- Ga6Ba2O11 (space group No. 58), O self-interstitial: DD-RSH-CAM (remark: further charges may be stable) (0/2-) level relative to the valence band maximum 4.15 eV, (0/2-) level's depth below the conduction band minimum 2.12 eV
- Al6WMo (space group No. 12): revTPSS (remark: doubtful: it includes the strain energy of another functional's geometry) ΔHf -0.19 eV/atom
- Be2HgMg2S5 (space group No. 119), pressurized to 1.5 GPa: r²SCAN lowest q = 0 optical phonon frequency ν_opt (minus sign if imaginary) 33.06 cm-1, direction-averaged optical dielectric constant 4.982, zero-frequency electronic refractive index (directional average) 2.232, optical birefringence (extraordinary minus ordinary) -0.017
- RhFeTi6 (space group No. 139): r²SCAN reflectance at a wavelength of 450 nm 52 %, reflectance at a wavelength of 550 nm 56 %, reflectance at a wavelength of 633 nm 58 %, reflectance at a wavelength of 650 nm 57 %
- Sr4SiAs4 (space group No. 137): r2SCAN+rVV10 computed minimum direct energy gap 0.65 eV
- AlMnSi (space group No. 139): r²SCAN lowest q = 0 optical phonon frequency ν_opt (minus sign if imaginary) 135.2 cm-1
- LaAgZn2 (space group Pnma): r²SCAN lightness in the CIE L*a*b* color space 82, a* (CIELAB colour) -2, colour coordinate b* 1, chroma C* 2
- Tl7Hg2 (space group No. 164): r²SCAN cell volume per atom 29.4 Å³/atom
- NiCo3Ir (space group No. 8): HSE computed energy gap 0.00 eV
- NbCrBa2S6 (space group No. 12), migration of the S vacancy, ion charge: -2, path: the easiest that leads in all three directions: r2SCAN on a learned potential's paths energy barrier for 3D migration 0.89 eV
- Au2PdO4 (space group No. 130), calculated at 600 K: r²SCAN (remark: metallic, and in good metals electrons carry most of the heat; the lattice part leaves out scattering by electrons, so may be too high) lattice thermal conductivity along the a axis within a single 100 nm grain 4.1 W m-1 K-1, phonon thermal conductivity in the b direction inside one 100 nm grain 4.1 W m-1 K-1, c-axis κph within one 100 nm crystallite 8.5 W m-1 K-1
- Ga2BiS4 (space group No. 126), substitutional O impurity at the S site: r2SCAN with HSE06 band edges (remark: further charges may be stable) (2+/0) level relative to the valence band maximum 0.38 eV, (2+/0) level's depth below the conduction band minimum 2.92 eV
- Pt3P4 (space group P-1): r2SCAN+rVV10 ρ 10.65 g/cc, E_hull (compound itself excluded from the hull) 68 meV/atom, cohesive energy Ec 5.29 eV/atom, density of states at the Fermi level 0.17 per eV per atom
- Lu2O2S (lutetium oxysulfide) (space group No. 164), valence-band holes: HSE06 + spin-orbit coupling 600 K Seebeck coefficient when doped to 1e+18 carriers per cubic centimeter 659 μV/K, 600 K Seebeck coefficient when doped to 1e+19 carriers per cubic centimeter 462 μV/K, 600 K Seebeck coefficient when doped to 1e+20 carriers per cubic centimeter 270 μV/K, 600 K Seebeck coefficient when doped to 1e+21 carriers per cubic centimeter 105 μV/K
- Zn2Sc6CN (space group No. 225): r²SCAN cell volume per atom 17.5 Å³/atom
- MnHg2Rb3Cl9 (space group No. 164): r2SCAN+U+rVV10 E above hull 31 meV/atom, ρ 4.13 g/cc, formation energy E_f calculated with spin–orbit coupling (SOC) -1.547 eV/atom